Simulation summary

Ag2CdSnS4 in Pc by r2SCAN and r2SCAN+rVV10 -> highest linear electro-optical (Pockels) coefficient 4.56 pm/V, maximum electro-optic figure of merit n³r 79.6 pm/V, maximum electro-optic figure of merit n³r/ε (ε along the field) 8.37 pm/V
Nd2AlO3N in I4mm, No. 107 by r²SCAN -> highest linear electro-optical (Pockels) coefficient 4.51 pm/V, maximum electro-optic figure of merit n³r 56.5 pm/V, maximum electro-optic figure of merit n³r/ε (ε along the field) 2.02 pm/V
Au2(SeO3)2(SeO4) in Cmc21, No. 36 by r2SCAN and r2SCAN+rVV10 -> highest linear electro-optical (Pockels) coefficient 1.84 pm/V, maximum electro-optic figure of merit n³r 11.5 pm/V, maximum electro-optic figure of merit n³r/ε (ε along the field) 2.66 pm/V
sulvanite-type copper vanadium telluride by r2SCAN and r2SCAN+rVV10 -> highest linear electro-optical (Pockels) coefficient 0.59 pm/V, maximum electro-optic figure of merit n³r 20.6 pm/V, maximum electro-optic figure of merit n³r/ε (ε along the field) 1.80 pm/V, optical index n 3.266
MoO3 (molybdenum trioxide) in Pc, No. 7 by r2SCAN and r2SCAN+rVV10 -> highest linear electro-optical (Pockels) coefficient 52.3 pm/V, maximum electro-optic figure of merit n³r 793 pm/V, maximum electro-optic figure of merit n³r/ε (ε along the field) 31.0 pm/V
Hg3AsS4Br in P63mc, No. 186 by r²SCAN -> highest linear electro-optical (Pockels) coefficient 4.41 pm/V, maximum electro-optic figure of merit n³r 52.4 pm/V, maximum electro-optic figure of merit n³r/ε (ε along the field) 5.03 pm/V
Ag3AsS4 (silver thioarsenate) in Pmn21, No. 31 by r²SCAN -> highest linear electro-optical (Pockels) coefficient 6.48 pm/V, maximum electro-optic figure of merit n³r 136 pm/V, maximum electro-optic figure of merit n³r/ε (ε along the field) 13.2 pm/V
Ca2MgAsP in Cmc21 by r²SCAN -> highest linear electro-optical (Pockels) coefficient 1.14 pm/V, maximum electro-optic figure of merit n³r 22.9 pm/V, maximum electro-optic figure of merit n³r/ε (ε along the field) 1.59 pm/V
InNb3O9 in P21, No. 4 by r²SCAN -> highest linear electro-optical (Pockels) coefficient 13.5 pm/V, maximum electro-optic figure of merit n³r 163 pm/V, maximum electro-optic figure of merit n³r/ε (ε along the field) 3.54 pm/V
SrCaZnP2 in Cmc21, No. 36 by r²SCAN -> highest linear electro-optical (Pockels) coefficient 0.85 pm/V, maximum electro-optic figure of merit n³r 20.4 pm/V, maximum electro-optic figure of merit n³r/ε (ε along the field) 1.24 pm/V
Na2PtSe2 in Cmc21 by r²SCAN -> highest linear electro-optical (Pockels) coefficient 3.55 pm/V, maximum electro-optic figure of merit n³r 72.7 pm/V, maximum electro-optic figure of merit n³r/ε (ε along the field) 4.63 pm/V
HoAl3(BO3)4 in R32 by r²SCAN -> highest linear electro-optical (Pockels) coefficient 1.38 pm/V, maximum electro-optic figure of merit n³r 7.76 pm/V, maximum electro-optic figure of merit n³r/ε (ε along the field) 0.80 pm/V
Ca2MgBiSb in Cmc21, No. 36 by r2SCAN and r2SCAN+rVV10 -> highest linear electro-optical (Pockels) coefficient 3.11 pm/V, maximum electro-optic figure of merit n³r 104 pm/V, maximum electro-optic figure of merit n³r/ε (ε along the field) 4.47 pm/V
GeP2Se6 in R3 by r2SCAN and r2SCAN+rVV10 -> highest linear electro-optical (Pockels) coefficient 4.08 pm/V, maximum electro-optic figure of merit n³r 74.5 pm/V, maximum electro-optic figure of merit n³r/ε (ε along the field) 9.63 pm/V
MgZn4S5 in P3m1 by r²SCAN -> highest linear electro-optical (Pockels) coefficient 1.23 pm/V, maximum electro-optic figure of merit n³r 13.8 pm/V, maximum electro-optic figure of merit n³r/ε (ε along the field) 1.69 pm/V
Cu4TiSe4 in I-42m, No. 121 by r²SCAN -> highest linear electro-optical (Pockels) coefficient 4.47 pm/V, maximum electro-optic figure of merit n³r 137 pm/V, maximum electro-optic figure of merit n³r/ε (ε along the field) 12.7 pm/V
SrCa3Hf4O12 in Pm, No. 6 by r²SCAN -> highest linear electro-optical (Pockels) coefficient 0.81 pm/V, maximum electro-optic figure of merit n³r 6.73 pm/V, maximum electro-optic figure of merit n³r/ε (ε along the field) 0.26 pm/V
SnSb2Se5 in P1, No. 1 by r2SCAN and r2SCAN+rVV10 -> highest linear electro-optical (Pockels) coefficient 13.4 pm/V, maximum electro-optic figure of merit n³r 201 pm/V, maximum electro-optic figure of merit n³r/ε (ε along the field) 24.6 pm/V
CaZrSi2O7 in C2, No. 5 by r²SCAN -> highest linear electro-optical (Pockels) coefficient 3.30 pm/V, maximum electro-optic figure of merit n³r 18.3 pm/V, maximum electro-optic figure of merit n³r/ε (ε along the field) 1.34 pm/V
AgBiCr4O14 in I4 by r²SCAN -> highest linear electro-optical (Pockels) coefficient 3.85 pm/V, maximum electro-optic figure of merit n³r 39.1 pm/V, maximum electro-optic figure of merit n³r/ε (ε along the field) 1.61 pm/V